{"formula": "CaCo2Ge2", "sg": "I4/mmm", "xc": "r2SCAN+rVV10", "unit cell volume (10 atoms) [Å³]": 157.6, "volume per atom [Å³]": 15.76}
{"formula": "orthorhombic Bi₂Sr₃O", "sg": "Cmcm, orthorhombic", "xc": "DFT (PBEsol)", "unit cell volume [Å³]": 720.9, "number of atoms in the cell": 24}
{"formula": "monoclinic Ni₂RuWSi₅", "sg": "C2, monoclinic", "xc": "DFT (PBEsol)", "cell volume (Z = 2) [Å³]": 254.4}
{"formula": "trigonal Al₆Cu₂CoRu", "sg": "P3m1, trigonal", "xc": "SevenNet-0 (machine-learned potential)", "volume of the unit cell [Å³]": 147.2, "number of formula units Z": 1}
{"formula": "triclinic ScSi₂O₆", "sg": "P1̄, triclinic", "xc": "DFT (r2SCAN)", "cell volume V [Å³]": 875.5, "number of formula units Z": 8}
{"formula": "Hf2SiN4", "sg": "Pnma", "xc": "DFT (r2SCAN)", "volume of the conventional unit cell [Å³]": 303.5, "number of formula units Z": 4}
{"formula": "trigonal Zr₂S₃Te", "sg": "P3m1, trigonal", "xc": "PBE+D3(BJ)", "unit cell volume [Å³]": 142.0, "number of formula units Z": 1, "volume per atom [Å³]": 23.67}
{"formula": "rhombohedral Mn₂Sr₂BaO₈", "sg": "R3m, rhombohedral", "xc": "hybrid DFT (HSE06)", "unit cell volume (hexagonal axes, Z = 3) [Å³]": 565.3}
{"formula": "hexagonal TiHfSi", "sg": "P6̄2m, hexagonal", "xc": "r2SCAN+SOC", "unit cell volume [Å³]": 153.8, "number of atoms in the cell": 9, "volume per atom [Å³]": 17.09}
{"formula": "monoclinic HfYLa₂P₄", "sg": "P2/m, monoclinic", "xc": "DFT (r2SCAN)", "volume of the unit cell [Å³]": 188.6, "number of formula units Z": 1}
{"formula": "monoclinic Sc₃PTe₂", "sg": "C2/c, monoclinic", "xc": "DFT (r2SCAN)", "volume of the unit cell (Z = 4) [Å³]": 558.4}
{"formula": "monoclinic GaIn₂Cd₃As₃S₃", "sg": "Cm, monoclinic", "xc": "DFT (PBEsol)", "volume of the conventional unit cell (Z = 2) [Å³]": 611.5}
{"formula": "tetragonal BiSr₂As₂", "sg": "P4/mbm, tetragonal", "xc": "r2SCAN+rVV10", "unit cell volume [Å³]": 283.9, "number of formula units Z": 2}
{"formula": "rhombohedral GePb₂C₂", "sg": "R3m, rhombohedral", "xc": "rev-vdW-DF2", "unit cell volume (hexagonal axes) [Å³]": 593.3, "number of formula units Z": 6}
{"formula": "trigonal NiZn₃Mg₄O₈", "sg": "P3m1, trigonal", "xc": "rigid-ion Morse (force field)", "unit cell volume (16 atoms) [Å³]": 189.9}
{"formula": "orthorhombic RuMnNb₄", "sg": "Amm2, orthorhombic", "xc": "MACE-MPA-0 (machine-learned potential)", "unit cell volume [Å³]": 195.0, "number of formula units Z": 2, "volume per atom [Å³]": 16.25}
{"formula": "tetragonal RuCaSrO₄", "sg": "I4mm, tetragonal", "xc": "MACE-MPA-0 (machine-learned potential)", "cell volume (Z = 2) [Å³]": 188.3}
{"formula": "orthorhombic potassium orthonitrate", "sg": "Pnma, orthorhombic", "xc": "DFT (r2SCAN)", "volume of the unit cell (Z = 4) [Å³]": 489.3}
{"formula": "monoclinic Fe₂CaSrO₅", "sg": "C2, monoclinic", "xc": "PBE+U", "unit cell volume [Å³]": 481.0, "number of formula units Z": 4}
{"formula": "orthorhombic Sn₂SiGeS₈", "sg": "Pmmm, orthorhombic", "xc": "SevenNet-0 (machine-learned potential)", "remark": "doubtful: it relaxed to a cell whose proportions differ from the given one's by over 8%", "volume of the unit cell [Å³]": 284.5, "number of formula units Z": 1}
{"formula": "cubic TlAuPdZr", "sg": "F4̄3m, cubic", "xc": "DFT (PBEsol)", "unit cell volume (Z = 4) [Å³]": 296.9, "volume per atom [Å³]": 18.55}
{"formula": "tetragonal Pd₂LaGe₂", "sg": "I4/mmm, tetragonal", "xc": "PET-OMAD-S (machine-learned potential)", "conventional cell volume (10 atoms) [Å³]": 188.9}
{"formula": "tetragonal manganese tetrathiomolybdate", "sg": "I4̄, tetragonal", "xc": "DFT (PBE)", "volume of the conventional unit cell (Z = 2) [Å³]": 319.9}
{"formula": "CsYSeTe", "sg": "R3m", "xc": "optB88-vdW", "volume of the conventional unit cell (hexagonal axes) [Å³]": 427.1, "number of atoms in the cell": 12}